First-principles data

r2SCAN+rVV10 gives InSn3Se6 [#11] a centre-to-centre layer separation in the crystal of 11.20 angstrom and a min. interlayer contact length of 3.63 angstrom.